Simulation summary

| Crystal | Symmetry | Method | Result |
|---|---|---|---|
| AsGa2P | No. 31 | rev-vdW-DF2 | cell volume 177.9 Å³; number of formula units Z 2; volume per atom 22.23 Å³ |
| La6Mn4Co9Sb | I4/mcm | r2SCAN meta-GGA | unit cell volume 1590 Å³; number of formula units Z 4 |
| H2Al2TeSeO10 | C2 | SCAN+rVV10 | conventional cell volume 343.9 Å³; number of formula units Z 2 |
| AlInMgO4 | No. 160 | SevenNet-0 (machine-learned potential) | cell volume (hexagonal axes, 21 atoms) 242.5 Å³ |
| SnPbSi6 | R3m | DFT-LDA | unit cell volume (hexagonal axes, Z = 3) 546.1 Å³; volume per atom 22.76 Å³ |
| KYTe4 | P4/nbm | PET-OMat-S (machine-learned potential) | unit cell volume (12 atoms) 420.7 Å³; volume per atom 35.06 Å³ |
| AgInSr | No. 189 | DFT (PBEsol) | volume of the conventional unit cell (9 atoms) 235.2 Å³ |
| YLuO3 | P3m1 | DFT (PBE) | conventional cell volume (5 atoms) 65.63 Å³ |
| Ba2LaNbO6 | C2/m | SevenNet-0 (machine-learned potential) | unit cell volume 333.7 Å³; number of atoms in the cell 20 |
| magnesium metaborate | No. 15 | r2SCAN meta-GGA | unit cell volume 219.0 Å³; number of atoms in the cell 28 |
| LaZn2AlAs | P4/nmm | PET-OMat-S (machine-learned potential) | volume of the conventional unit cell (Z = 2) 207.4 Å³ |
| ordered Sn0.5Si0.5O2 | No. 82 | MACE-MPA-0 (machine-learned potential) | unit-cell volume 223.2 Å³; number of atoms in the cell 12; volume per atom 18.60 Å³ |